| formula | space group | system | method | result | experiment |
|---|---|---|---|---|---|
| BaNiZn2 | Cmcm | - | r2SCAN | distance to the convex hull 9 meV per atom; atomization energy per atom 2.62 eV/atom; N(EF) 0.53 per eV per atom; γ_bare 4.96 mJ/(mol K²); calculated density 6.30 g/cm³ | - |
| MoInO2 | R-3m | - | PBEsol+DMFT | linear specific heat coefficient γ 4.904 mJ/(mol K²) | - |
| ScTaRh2 | P4/mmm | - | r2SCAN | distance to the convex hull 90 meV per atom; atomization energy per atom 6.43 eV/atom; N(EF) 0.83 per eV per atom; γ_bare 7.80 mJ/(mol K²); calculated density 11.13 g/cm³; ΔHf (incl. SOC) -0.710 eV/atom | - |
| PdSnSe3 | C2/m | - | r2SCAN+rVV10 | lattice vibrational entropy at 50 K 32.0 J/(mol K); lattice vibrational entropy at 100 K 78.0 J/(mol K); lattice vibrational entropy at 200 K 147.0 J/(mol K); lattice vibrational entropy at 298 K 193.0 J/(mol K); lattice vibrational entropy at 600 K 278.0 J/(mol K); lattice vibrational entropy at 1000 K 341.0 J/(mol K) | - |
| YRhIrB2 | I-4m2 | - | r2SCAN | distance to the convex hull 54 meV per atom; atomization energy per atom 6.59 eV/atom; N(EF) 0.25 per eV per atom; γ_bare 2.90 mJ/(mol K²); calculated density 9.71 g/cm³; ΔHf (incl. SOC) -0.766 eV/atom | - |
| LaScPd2Ga2 | - | film with its surfaces parallel to the (10-10) planes, t ≈ 12 Å, outermost Ga atoms replaced with Al | PBEsol+DMFT | linear specific heat coefficient γ 10.938 mJ/(mol K²) | - |
| cotunnite-type calcium fluoride (CaF2) | - | - | r2SCAN | lattice vibrational entropy at 50 K 3.3 J/(mol K); lattice vibrational entropy at 100 K 15.9 J/(mol K); lattice vibrational entropy at 200 K 46.2 J/(mol K); lattice vibrational entropy at 298 K 70.8 J/(mol K); lattice vibrational entropy at 600 K 119.4 J/(mol K); lattice vibrational entropy at 1000 K 156.6 J/(mol K) | CaF2 (Fm-3m): standard entropy 68.5 J/(mol K) (298 K) |
| YCo3Al2 | P6/mmm | - | r2SCAN | distance to the convex hull 50 meV per atom; atomization energy per atom 4.60 eV/atom; N(EF) 0.53 per eV per atom; γ_bare 7.44 mJ/(mol K²); calculated density 5.94 g/cm³ | - |